First-principles data

Within r2SCAN meta-GGA, ScIn28Ga3O48 [P-1] is found to have a magnetization M of 0.00 Bohr magnetons per atom.
ZrTiPd [P4/nmm] (+0.8% biaxial strain in the (001) plane) was studied in DFT (PBEsol), where its mean atomic volume equals 17.6 A^3/atom.
BeHgCd2S4 [Pmm2] was studied in HSE06 hybrid DFT, where its softest optical mode frequency at q = 0 (negative if unstable) equals 35.56 1/cm.
Within r²SCAN+rVV10 with the gap of HSE06, with independent particles, LiSbTe2 [R-3m] is found to have an extinction coefficient κ of the film at a wavelength of 193 nm of 1.22 and a Re(ñ) of the film at 193 nm of 0.86.
Within r²SCAN shifted to the HSE06 gap, La2CrO2Se2 [P-1] is found to have a refractive index extrapolated to infinite wavelength of 2.48, an electronic dielectric constant of 6.15, an index of refraction at 589 nm of 2.73, a long-wavelength Δn of 0.236, a double refraction for 589 nm light of 0.515 and an E_onset (direct absorption, α = 1/μm) of 2.20 eV.
Within DFT-LDA, WTi5 [R32] is found to have a formation energy per atom of 0.08 eV/atom.
Al7Zn5La [Imm2] was studied in r2SCAN meta-GGA, where its elastic shear modulus equals 29.8 GPa, its Young modulus equals 79.9 GPa, its Poisson coefficient equals 0.34, its volumetric mass density equals 4.97 g cm⁻³, its K equals 83.5 GPa and its universal anisotropic index equals 0.14.
Within Boltzmann equation in PET-MAD, on a structure that the potential relaxed and DFT didn't, with Pb's mass set to 137.3, orthorhombic Pb2Sb2O7 [Ima2] (temperature: 300, mass of: Pb, mass: 137.3) is found to have a MLIP-BTE ⟨κl⟩ at 300 K with one element assigned a different mass of 1.49 W m-1 K-1, a maximum directional κ_lat at T = 300 K from the phonon BTE with an ML potential and an artificial mass for one element of 1.58 W m-1 K-1, a smallest principal value of the MLIP-based BTE lattice thermal conductivity tensor at 300 K with the mass of one element artificially altered of 1.40 W m-1 K-1, a κL,max/κL,min at 300 K with the mass of one element altered (MLIP, BTE) of 1.13, an average κL at 300 K without isotope scattering (MLIP, BTE, one element's mass altered) of 1.49 W m-1 K-1 and an average phonon linewidth-to-frequency ratio at 300 K from the Boltzmann transport equation using a machine-learned potential with the mass of one element altered of 3.84 %.
TiNb2Pt [P42/mmc] was studied in r2SCAN meta-GGA, where its elastic shear modulus equals 99.0 GPa, its Young modulus equals 256 GPa, its Poisson coefficient equals 0.29, its volumetric mass density equals 10.6 g cm⁻³, its K equals 203 GPa and its universal anisotropic index equals 0.39.
Within r2SCAN meta-GGA, Be4Cd2Se3Te3 [P3m1] is found to have a mean atomic volume of 23.7 A^3/atom.
Within r²SCAN+rVV10, a CdTe(110)/LiZnP(110) stack is found to have a work of interfacial separation of 0.31 J/m2, a shortest nearest-neighbor distance across the interface of 2.67 angstrom and an interface dipole (ID) of 0.57 eV.
Zr3S4Te2 [P-3m1] was studied in LDA+SOC, where its DOS near EF (about ±0.2 eV) equals 0.272 states/eV per atom.